At the r2SCAN meta-GGA level, Y2Co2SnC (space group Immm) shows a reflectance (450 nm) of 39 %, a reflectance (550 nm) of 49 %, a reflectance (633 nm) of 51 % and a reflectance (650 nm) of 51 %.

According to r2SCAN meta-GGA, Ca3La2Ir2 (space group C2/m) has a reflectance (450 nm) of 42 %, a reflectance (550 nm) of 44 %, a reflectance (633 nm) of 47 % and a reflectance (650 nm) of 47 %.

According to r2SCAN meta-GGA, LaRhIrSnP (space group P4/nmm) has a reflectance (450 nm) of 42 %, a reflectance (550 nm) of 49 %, a reflectance (633 nm) of 48 % and a reflectance (650 nm) of 49 %.

According to r2SCAN meta-GGA, Ag2Sb (space group C2/m) has a reflectance (450 nm) of 60 %, a reflectance (550 nm) of 60 %, a reflectance (633 nm) of 64 % and a reflectance (650 nm) of 66 %.

At the r2SCAN meta-GGA level, RhPdPt2 (space group P4/mmm) shows a reflectance (450 nm) of 71 %, a reflectance (550 nm) of 76 %, a reflectance (633 nm) of 77 % and a reflectance (650 nm) of 77 %.

According to r2SCAN meta-GGA, Y3AuZn8 (space group R3m) has a reflectance (450 nm) of 57 %, a reflectance (550 nm) of 60 %, a reflectance (633 nm) of 63 % and a reflectance (650 nm) of 64 %.

At the r2SCAN meta-GGA level, Y4Ni3Pd (space group Pmm2) shows a reflectance (450 nm) of 53 %, a reflectance (550 nm) of 55 %, a reflectance (633 nm) of 55 % and a reflectance (650 nm) of 56 %.

At the r2SCAN meta-GGA level, La4ScMg3 (space group P4/mmm) shows a reflectance (450 nm) of 56 %, a reflectance (550 nm) of 59 %, a reflectance (633 nm) of 60 % and a reflectance (650 nm) of 59 %.